Calculated properties

Q: What does DFT (r2SCAN) give for La<sub>2</sub>In<sub>3</sub> (P4/mbm)?
A: The resistivity times mean free path along worst axis is 30.3 ×10⁻¹⁶ Ω m².

Q: What does DFT (r2SCAN) give for In9Sn2Bi (P4/mmm)?
A: The resistivity times mean free path along worst axis is 9.94 ×10⁻¹⁶ Ω m².

Q: What does DFT (r2SCAN) give for Ru<sub>2</sub>PdGa<sub>4</sub> (I4/mmm)?
A: The resistivity times mean free path along worst axis is 14.5 ×10⁻¹⁶ Ω m².

Task: estimate the DFT (r2SCAN) result for Ni<sub>5</sub>PdP<sub>2</sub> (Immm).
Answer: resistivity times mean free path along worst axis 19.6 ×10⁻¹⁶ Ω m²

Q: What does DFT (r2SCAN) give for PrNiGa (Pnma)?
A: The resistivity times mean free path along worst axis is 22.2 ×10⁻¹⁶ Ω m².

Q: What does DFT (r2SCAN) give for YNb<sub>2</sub>Fe<sub>9</sub> (R-3m)?
A: The resistivity times mean free path along worst axis is 30.3 ×10⁻¹⁶ Ω m² and the spin polarisation of current is 20 %.

Task: estimate the DFT (r2SCAN) result for La<sub>3</sub>RuSi<sub>2</sub> (Pnma).
Answer: resistivity times mean free path along worst axis 99.7 ×10⁻¹⁶ Ω m²

Task: estimate the DFT (r2SCAN) result for LaRh<sub>3</sub>Ge<sub>2</sub> (P6/mmm).
Answer: resistivity times mean free path along worst axis 44.6 ×10⁻¹⁶ Ω m²

Task: estimate the DFT (r2SCAN) result for NiRuGaAl (Pmmm).
Answer: resistivity times mean free path along worst axis 17.7 ×10⁻¹⁶ Ω m²

Q: What does DFT (r2SCAN) give for LaRh<sub>4</sub>Cu (P-6m2)?
A: The resistivity times mean free path along worst axis is 16.6 ×10⁻¹⁶ Ω m².

Task: estimate the DFT (r2SCAN) result for Rb<sub>2</sub>K<sub>6</sub>Au<sub>2</sub>O (P-31m).
Answer: resistivity times mean free path along worst axis 128 ×10⁻¹⁶ Ω m²

Task: estimate the DFT (r2SCAN) result for Mg5AgAu3 (P63/mcm).
Answer: resistivity times mean free path along worst axis 14.6 ×10⁻¹⁶ Ω m²